Computed values

At the r²SCAN+rVV10 level, PuO2(OH)2·4H2O in P1 shows a unit cell volume (Z = 2) of 367.1 Å³.